Simulation summary

- full-Heusler MnRu$_{2}$Si: r2SCAN bulk modulus 258 GPa
- Rb4As3 in Cmcm: HSE06 sizes of the largest moments within atomic spheres (As) 0.14 μB
- Ba2ZnF6 in I4/mmm, electrons: HSE06 + SOC Seebeck coefficient at 300 K (doping 1e+18 per cm³) -420 μV/K, Seebeck coefficient at 300 K (doping 1e+19 per cm³) -228 μV/K, Seebeck coefficient at 300 K (doping 1e+20 per cm³) -77 μV/K
- Ag3SnTe4 in I-42m: r²SCAN+rVV10 (remark: without scattering by electrons; metallic, and in good metals electrons carry most of the heat; the lattice part leaves out scattering by electrons, so may be too high) electronic thermal conductivity by Wiedemann Franz at 300 K (PBEsol + spin-orbit coupling) 12.00 W/(m K), lattice thermal conductivity along a at 300 K by the Boltzmann equation in r2SCAN 1.33 W/(m K), lattice thermal conductivity along b at 300 K by the Boltzmann equation in r2SCAN 1.33 W/(m K), lattice thermal conductivity along c at 300 K by the Boltzmann equation in r2SCAN 1.62 W/(m K), mean lattice thermal conductivity with one isotope of each element at 300 K by the Boltzmann equation in r2SCAN 1.43 W/(m K), lattice thermal conductivity in its best direction at 300 K by the Boltzmann equation in r2SCAN 1.62 W/(m K)
- (210)-oriented NaCl-type NTm surface, terminated by NTm over NTm: r2SCAN surface energy 1.94 J/m2
- HfNb6Cl18 in R-3: r²SCAN+rVV10 mean electron effective mass 16.00 m_e
- rhombohedral LaNSbZn in R3m, in the LaZnAsN lattice: HSEsol+SOC density of states within about 0.2 eV of the Fermi level 0.316 states/eV per atom, mean Fermi velocity 6.183 10⁵ m/s
- cubic Bi$_{6}$Ca$_{4}$Rh$_{7}$ in Im$\bar{3}$m: r2SCAN quadrupole coupling size (Bi) 136 MHz, highest NQR line (Bi) 22.7 MHz